DFT (r2SCAN) predicts that Au1 Pd1 Ti2 [P4/mmm, #123] has a sizes of spin moments (with spin-orbit coupling, Ti) of 0.76 μB. r2SCAN + spin-orbit coupling gives Ag1 Br5 Cs1 La1 [C2/c, #15] a r2SCAN gap with the coupling of 3.48 eV. r2SCAN + spin-orbit coupling predicts that Br3 Mn1 Rb1 [P6₃cm, #185] has a magnetic anisotropy constant of -0.086 MJ/m³ and a magnetic anisotropy energy of -0.083 meV per magnetic atom. DFT (r2SCAN) predicts that Fe1 Ir2 Pt1 [P2/m, #10] has a volume of 14.1 Å³ per atom. DFT (r2SCAN) gives Cd5 Hg1 Se2 Te4 [C2, #5] a density of 5.983 g/cm³, a mean distance to the nearest neighbour of 2.754 Å, a lattice constant a of 6.436 Å, a lattice constant b of 19.18 Å, a lattice constant c of 6.436 Å and a β of the conventional cell of 90.02 °. r2SCAN+rVV10 predicts that trigonal SrSb₂O₆(112̄0) grown on monoclinic ZrSe₃(001) has a work of separation of 0.293 J/m², a shortest distance across of 2.93 Å and an interface dipole of 0.601 eV. DFT-PBEsol gives Ag1 Li1 P2 Sr2 [P6̄m2, #187] (remark: without LO-TO splitting) a top optical phonon of 414 cm⁻¹. DFT (r2SCAN) predicts that Ge1 O6 Ru1 Sr1 [P3̄1c, #163] has an electrons per atom (filled shells, Ge 4s) of 0.6, a band centre from the valence band top (filled shells, Ge 4s) of -7.34 eV, an electrons per atom (filled shells, Ge 4p) of 0.9, a band centre from the valence band top (filled shells, Ge 4p) of -4.85 eV, an electrons per atom (filled shells, Ru 4d) of 5.4 and a band centre from the valence band top (filled shells, Ru 4d) of -4.64 eV.